Calculated properties

- ScPd2ZnAl2 in P-3m1: r2SCAN E_above_hull 94 meV/atom, cohesion energy 4.18 eV/atom, density of states at the Fermi level 0.42 per eV per atom, Sommerfeld constant without mass enhancement 5.88 mJ/(mol K²), ρ 6.54 g/cm3
- FeCSi in C2/m: PBEsol+DMFT (remark: not the ground state) Sommerfeld coefficient γ 7.758 mJ/(mol K²)
- Sc3Te4 in Cmmm: r2SCAN+rVV10 E_above_hull 19 meV/atom, cohesion energy 4.67 eV/atom, density of states at the Fermi level 0.34 per eV per atom, Sommerfeld constant without mass enhancement 5.60 mJ/(mol K²), ρ 5.45 g/cm3, DFT+SOC formation energy -1.427 eV/atom
- Ba2Ga5Al3 in P-4m2: r2SCAN E_above_hull 34 meV/atom, cohesion energy 3.33 eV/atom, density of states at the Fermi level 0.23 per eV per atom, Sommerfeld constant without mass enhancement 5.4 mJ/(mol K²), ρ 5.13 g/cm3
- Sc2Fe in C2/m: r2SCAN E_above_hull 117 meV/atom, cohesion energy 4.21 eV/atom, density of states at the Fermi level 0.75 per eV per atom, Sommerfeld constant without mass enhancement 5.28 mJ/(mol K²), ρ 4.00 g/cm3
- vanadium monoboride (VB) in I4_1/amd: PBEsol+DMFT Sommerfeld coefficient γ 1.978 mJ/(mol K²)
- rock-salt thorium(IV) carbide (ThC): r2SCAN, harmonic, at constant volume isochoric heat capacity at 298 K from r2SCAN harmonic lattice dynamics 45.2 J/(mol K); vs experiment: heat capacity 44 J/(mol K) (rock-salt, 298 K)
- TiPtSi in F-43m: PET-OMAD-S (machine-learned potential) mean linear expansion coefficient α at room temperature 6.388 10⁻⁶/K, heat-capacity-weighted average of the mode Grüneisen parameters at room temperature 1.511, C_p at room temperature 67.17 J/(mol K), entropy at 298.15 K 80.04 J/(mol K)
- Li3Pa3Se8 in R-3m: r2SCAN+rVV10 E_above_hull 62 meV/atom, cohesion energy 4.86 eV/atom, density of states at the Fermi level 0.27 per eV per atom, Sommerfeld constant without mass enhancement 8.8 mJ/(mol K²), ρ 5.85 g/cm3, DFT+SOC formation energy -1.507 eV/atom
- Ti3InO in Pm-3m: PBEsol+DMFT Sommerfeld coefficient γ 33.845 mJ/(mol K²)
- Co3NiCu2 in P4mm, +0.5% biaxial strain in the (001) plane: PBEsol+DMFT Sommerfeld coefficient γ 67.08 mJ/(mol K²)
- Rb2TlPa3Se8 in Cm: r2SCAN+rVV10 E_above_hull 105 meV/atom, cohesion energy 4.72 eV/atom, density of states at the Fermi level 0.34 per eV per atom, Sommerfeld constant without mass enhancement 11.2 mJ/(mol K²), ρ 5.77 g/cm3, DFT+SOC formation energy -1.419 eV/atom
- Co2InSnO6 in R3: r2SCAN+U phonon entropy S_ph(50 K) 8 J/(mol K), phonon entropy S_ph(100 K) 37 J/(mol K), phonon entropy S_ph(200 K) 109 J/(mol K), phonon entropy S_ph(298 K) 176 J/(mol K), phonon entropy S_ph(600 K) 325 J/(mol K), phonon entropy S_ph(1000 K) 446 J/(mol K)
- Sr2Rh4GaGe3 in P-4m2: r2SCAN E_above_hull 55 meV/atom, cohesion energy 4.76 eV/atom, density of states at the Fermi level 0.44 per eV per atom, Sommerfeld constant without mass enhancement 10.5 mJ/(mol K²), ρ 7.76 g/cm3
- HgP2 in P6_3/mmc: r2SCAN+rVV10 constant-volume heat capacity at 50 K 32.1 J/(mol K), constant-volume heat capacity at 100 K 44.4 J/(mol K), constant-volume heat capacity at 200 K 59.4 J/(mol K), constant-volume heat capacity at 298 K 66.3 J/(mol K), constant-volume heat capacity at 600 K 72.3 J/(mol K), constant-volume heat capacity at 1000 K 73.8 J/(mol K)
- ordered Hf0.5Ti1.5N in Amm2: PBEsol+DMFT Sommerfeld coefficient γ 4.224 mJ/(mol K²)